PBE run on In3Ag5O4 (Pm) finished: cell volume (12 atoms) = 226.1 Å³
r2SCAN run on ScTi2In3 (Cmmm) finished: cell volume = 240.8 Å³, number of formula units Z = 2